DFT results

Calculations on P63/mmc Sr(0001) on Fm-3m Au(100), fit 4 with r2SCAN+rVV10 yield a separation work of 2.38 J/m2, a smallest cross-interface atomic separation of 2.91 Å and a V_CPD of -2.37 eV. Calculations on rhombohedral Ti₅Al₂C₃(0001) grown on orthorhombic TcP₃(100) with r2SCAN+rVV10 (remark: this method failed a lab check: work of separation) yield a separation work of 4.83 J/m2. With r2SCAN+rVV10, we obtain for α-Co₂Si(001) grown on cubic CdSe(110) (remark: this method failed a lab check: work of separation) a separation work of 1.59 J/m2. With r2SCAN+rVV10, we obtain for hexagonal NbSe₂(0001) grown on cubic CoSi(111), coincidence cell 4 a separation work of 1.58 J/m2, a smallest cross-interface atomic separation of 2.29 Å and a V_CPD of 0.828 eV. Calculations on cubic SrTl(100) grown on cubic SrO(100) with r2SCAN+rVV10 (remark: this method failed a lab check: work of separation) yield a separation work of 0.641 J/m2. Calculations on cubic TiN(100) grown on SiC(110) [F4̄3m] with r2SCAN+rVV10 (remark: this method failed a lab check: work of separation) yield a separation work of 2.47 J/m2. Calculations on α-Ti₂Se(100) grown on fcc Cu(111), coincidence cell 4 with r2SCAN+rVV10 yield a separation work of 2.63 J/m2, a smallest cross-interface atomic separation of 2.30 Å and a V_CPD of -1.05 eV. Calculations on Pbam PbZrO3(001) on I-4 ZnAl2Te4(100) with r2SCAN+rVV10 yield a separation work of 0.265 J/m2, a smallest cross-interface atomic separation of 2.83 Å and an interface dipole (ID) of 0.0700 eV. Calculations on I-42d ZnGeP2(110) on R-3m RbDyO2(10-14) with r2SCAN+rVV10 yield a separation work of 0.723 J/m2, a smallest cross-interface atomic separation of 1.80 Å and an interface dipole (ID) of 2.44 eV. With r2SCAN+rVV10, we obtain for Pnma LaRhO3(100) on Fd-3m Si(100), fit 3 a separation work of 2.64 J/m2, a smallest cross-interface atomic separation of 1.66 Å and an interface dipole (ID) of -0.787 eV. With r2SCAN+rVV10, we obtain for cubic Rb₂O(111) grown on cubic Ge(111) a separation work of 0.506 J/m2, a smallest cross-interface atomic separation of 3.49 Å and an interface dipole (ID) of -3.37 eV. Calculations on cubic CaF₂(110) grown on rhombohedral RbDyO₂(101̄4), coincidence cell 4 with r2SCAN+rVV10 yield a separation work of 1.01 J/m2, a smallest cross-interface atomic separation of 2.32 Å and an interface dipole (ID) of 0.608 eV. Calculations on trirutile-type Bi₂MgO₆(100) grown on cubic C(100) with r2SCAN+rVV10 yield a separation work of 3.09 J/m2 and a smallest cross-interface atomic separation of 1.33 Å. With r2SCAN+rVV10, we obtain for cubic CdF₂(110) grown on cubic Si(110), coincidence cell 2 a separation work of 2.09 J/m2, a smallest cross-interface atomic separation of 1.68 Å and an interface dipole (ID) of -1.04 eV. With r2SCAN+rVV10, we obtain for hexagonal Sm(0001) grown on monoclinic AlNbO₄(001) (remark: this method failed a lab check: work of separation) a separation work of 1.55 J/m2. Calculations on α-Al(111) grown on cubic HoTl(110) with r2SCAN+rVV10 yield a separation work of 1.81 J/m2, a smallest cross-interface atomic separation of 2.82 Å and a V_CPD of 0.303 eV. Calculations on Au(111) on RuB₂(210) with r2SCAN+rVV10 yield an ideal work of separation (W_sep) of 2.53 J/m2, a work of adhesion (capped at twice the metal surface energy) of 2.45 J/m2, a Young's contact angle of 0 deg and a metal–substrate distance of 1.39 Å. Calculations on Pm-3m KMgH3(110) on R-3m CuInO2(11-20) with r2SCAN+rVV10 yield a separation work of 1.55 J/m2, a smallest cross-interface atomic separation of 1.87 Å and an interface dipole (ID) of 0.41 eV. With r2SCAN+rVV10, we obtain for cubic V₃Sb(100) grown on orthorhombic V₆Si₅(010) a separation work of 4.60 J/m2, a smallest cross-interface atomic separation of 2.20 Å and a V_CPD of -0.67 eV. With r2SCAN+rVV10, we obtain for tetragonal GeO₂(100) grown on orthorhombic Si₂CN₄(100) a separation work of 1.51 J/m2, a smallest cross-interface atomic separation of 1.65 Å and an interface dipole (ID) of -0.03 eV. With r2SCAN+rVV10, we obtain for P42/nmc HfO2(101) on P63/mmc MoS2(0001) a separation work of 0.360 J/m2, a smallest cross-interface atomic separation of 2.92 Å and an interface dipole (ID) of 0.0316 eV. Calculations on rhombohedral SrCN₂(011̄2) grown on hexagonal WSe₂(0001), coincidence cell 2 with r2SCAN+rVV10 yield a separation work of 0.352 J/m2, a smallest cross-interface atomic separation of 3.28 Å and an interface dipole (ID) of -0.409 eV. With r2SCAN+rVV10, we obtain for hexagonal Sm(0001) grown on cubic TaC(100) a separation work of 2.85 J/m2, a smallest cross-interface atomic separation of 2.51 Å and a V_CPD of -0.25 eV. With r2SCAN+rVV10, we obtain for Os(0001) on CuAlO₂(011̄2) (remark: this method failed a lab check: a work of adhesion's change between two substrates) an ideal work of separation (W_sep) of 1.56 J/m2, a work of adhesion (capped at twice the metal surface energy) of 1.56 J/m2 and a Young's contact angle of 125 deg. Calculations on cubic InSb(110) grown on cubic BeSe(110) with r2SCAN+rVV10 yield a separation work of 0.19 J/m2, a smallest cross-interface atomic separation of 3.49 Å and an interface dipole (ID) of -0.13 eV. Calculations on cubic YSb(100) grown on hexagonal K₃Sb(0001) with r2SCAN+rVV10 (remark: this method failed a lab check: work of separation) yield a separation work of 0.332 J/m2. With r2SCAN+rVV10, we obtain for columbite-type CaNb₂O₆(110) grown on matlockite-type CaHBr(001) a separation work of 0.369 J/m2, a smallest cross-interface atomic separation of 2.56 Å and an interface dipole (ID) of -0.0574 eV. With r2SCAN+rVV10, we obtain for cubic ZrB₁₂(100) grown on orthorhombic antiperovskite Ba₃GeO(010) (remark: this method failed a lab check: work of separation) a separation work of 1.68 J/m2. Calculations on Os(0001) on MoO₂(010) with r2SCAN+rVV10 yield an ideal work of separation (W_sep) of 2.12 J/m2, a work of adhesion (capped at twice the metal surface energy) of 2.12 J/m2, a Young's contact angle of 115 deg and a metal–substrate distance of 1.73 Å. Calculations on orthorhombic K₂PtS₂(001) grown on cubic C(100) with r2SCAN+rVV10 yield a separation work of 0.476 J/m2, a smallest cross-interface atomic separation of 3.05 Å and an interface dipole (ID) of -2.33 eV. With r2SCAN+rVV10, we obtain for Ni(001) on Sc₂Si₂O₇(111) (remark: this method failed a lab check: a work of adhesion's change between two substrates) an ideal work of separation (W_sep) of 1.39 J/m2, a work of adhesion (capped at twice the metal surface energy) of 1.39 J/m2 and a Young's contact angle of 121 deg. Calculations on cubic SnTe(100) grown on cubic Ge(100) with r2SCAN+rVV10 yield a separation work of 0.916 J/m2, a smallest cross-interface atomic separation of 2.67 Å and an interface dipole (ID) of -0.276 eV.